Computed values

When Cu4 Mg1 Sc1 [F4̄3m] is calculated with DFT (r2SCAN), the DOS at EF is 0.45 per eV per atom.
When C₂H₅ClN₄ [P2₁/c] is calculated with r2SCAN+rVV10, the electric field gradient Vzz at Cl is -1.76 ×10²¹ V/m², the electric field gradient asymmetry η at the chlorine nucleus is 0.87, the magnitude of the Cl quadrupole coupling constant is 3.47 MHz and the highest-frequency Cl NQR line is 1.94 MHz.
We ran r2SCAN+rVV10 on Ca5Bi3 [P63/mcm] and found that its saturation magnetic polarisation Js is 0.042 T and its spin polarization at the Fermi level is -19 %.
We ran hybrid DFT (HSE06) on Ca2 O4 Ru1 [I4/mmm] and found that its electronic DOS in a window of about ±0.2 eV centered on the Fermi energy is 0.226 states/eV per atom.